Calculated properties

In2GeSe in I-42d was studied in r²SCAN+rVV10, where its specific heat at 300 K equals 0.252 J/(g K).